According to r²SCAN+rVV10, the neutral O vacancy in monoclinic SrBi2O4 (C2/m) (site 4i at 0.21 0 0.85, O-rich) has a formation energy of 3.57 eV.